Computed values

r2SCAN with HSE06 band edges predicts that a Mg monovacancy (V_Mg) in MgBeO2 (Pna21, No. 33) has a (-/2-) level relative to the valence band maximum of 2.98 eV and a (-/2-) level's depth below the conduction band minimum of 3.57 eV.
r2SCAN+rVV10 predicts that cubic zirconium carbide (100)/orthorhombic copper monotelluride (001), coincidence cell 2 has a work of separation W_sep of 0.502 J/m2, a d_min (film–substrate) of 3.22 Å and a CPD of -0.542 eV.